crystal; symmetry; functional; remark; result; experimental value
Ni2ZrSn; Fm-3m; HSEsol; -; Debye temperature (ΘD) 364 K; Debye temperature 318 K (Heusler)
NbTe₂IBr; P-1; r²SCAN+D3(BJ); without LO-TO splitting; highest optical phonon frequency at Γ 262 1/cm; -